Calculated properties

HSE06 predicts that HAlS2 (R3m) has a unit cell volume (hexagonal axes) of 204.5 Å³ and a number of formula units Z of 3.
r2SCAN gives MgCdB4C4 (P2/m) a unit-cell volume (10 atoms) of 100.2 Å³.
HISS gives Sn6Cu3Ni2Co (R-3) a unit-cell volume (hexagonal axes, 36 atoms) of 629.2 Å³.
PBEsol predicts that Fe (Fm-3m) (remark: doubtful) has a unit-cell volume (4 atoms) of 39.41 Å³.
r2SCAN predicts that IrMoSi (F-43m) has a volume of the conventional unit cell of 198.2 Å³, a number of formula units Z of 4 and a volume per atom of 16.52 Å³.
PBEsol predicts that HfKS2 (R-3m) has a conventional cell volume (hexagonal axes, Z = 3) of 254.7 Å³ and a volume per atom of 21.23 Å³.
PBEsol gives Zn5Mg2S7 (R3m) a unit cell volume (hexagonal axes, Z = 3) of 845.1 Å³ and a volume per atom of 20.12 Å³.
r2SCAN+U gives Cu2MnTiO6 (P1) a unit-cell volume of 98.30 Å³ and a number of formula units Z of 1.
PET-OMat-S+D3(BJ) (machine-learned potential) gives NaCl-type AgCl a unit-cell volume of 166.7 Å³ and a number of atoms in the cell of 8.
r2SCAN gives anti-PbCl2-type Cs2Se a volume of the unit cell (12 atoms) of 537.8 Å³.
PBEsol gives In2AlSc3N6 (C2/m) a unit cell volume (24 atoms) of 267.6 Å³ and a volume per atom of 11.15 Å³.
r2SCAN gives Ga7N2As3Sb2 (R3m) a cell volume V (hexagonal axes, Z = 3) of 881.9 Å³.
r2SCAN+rVV10 predicts that Lu2RbF7 (Pmmn) has a unit cell volume (Z = 2) of 254.8 Å³.
PBEsol gives WIn8 (I4/mmm) a volume of the unit cell of 411.6 Å³ and a number of atoms in the cell of 18.
r2SCAN+rVV10 gives Sr2TeBr2 (P-3m1) a volume of the unit cell of 174.7 Å³ and a number of atoms in the cell of 5.
HSE12 gives Cd7Sn (Fm-3m) a cell volume (Z = 4) of 736.0 Å³ and a volume per atom of 23.00 Å³.
SevenNet-l3i5 (machine-learned potential) predicts that Ti2WZrO8 (Pmmm) has a unit cell volume (12 atoms) of 142.2 Å³.
PBEsol gives Ge3Si (P3m1) a unit cell volume (8 atoms) of 175.6 Å³.
SevenNet-0 (machine-learned potential) predicts that AuCaF5 (P-1) has a unit cell volume of 132.4 Å³, a number of formula units Z of 1 and a volume per atom of 18.91 Å³.
PBEsol predicts that GaZnAg6 (P-6m2) has a unit cell volume of 129.0 Å³, a number of atoms in the cell of 8 and a volume per atom of 16.13 Å³.
r2SCAN+U gives NiMgO2 (R-3m) a volume of the unit cell (hexagonal axes) of 110.5 Å³, a number of formula units Z of 3 and a volume per atom of 9.210 Å³.
r2SCAN+rVV10 predicts that Ge2SeS (P21/m) has a unit cell volume of 178.9 Å³ and a number of atoms in the cell of 8.
r2SCAN gives GaZnAg (C2/m) a volume of the unit cell of 206.0 Å³, a number of atoms in the cell of 12 and a volume per atom of 17.17 Å³.
r2SCAN gives CsCuTe2S2 (P212121) a volume of the unit cell (Z = 4) of 773.5 Å³ and a volume per atom of 32.23 Å³.
HSE06 predicts that ZnSc3C (Cmcm) has a conventional cell volume of 366.1 Å³, a number of formula units Z of 4 and a volume per atom of 18.31 Å³.
PBEsol gives CrO2H (Pmn21) a unit cell volume (Z = 2) of 60.40 Å³.
HSEsol predicts that rock salt SrSe has a unit cell volume (8 atoms) of 238.8 Å³.
PBE predicts that h-ScN (P63/mmc) has a conventional cell volume of 54.09 Å³, a number of formula units Z of 2 and a volume per atom of 13.52 Å³.
PBEsol gives Pb2AgCsI6 (P4/mmm) a cell volume of 467.1 Å³, a number of formula units Z of 1 and a volume per atom of 46.71 Å³.
GFN1-xTB (tight binding) gives BAs (P63/mmc) (remark: doubtful: it relaxed to a cell whose proportions differ from the given one's by over 8%) a volume of the unit cell of 46.07 Å³, a number of atoms in the cell of 4 and a volume per atom of 11.52 Å³.
r2SCAN predicts that Pd4TiHf (C2/m) has a conventional cell volume (12 atoms) of 192.0 Å³.
PET-OMat-S (machine-learned potential) gives Co2P (Fm-3m) a cell volume of 137.0 Å³ and a number of formula units Z of 4.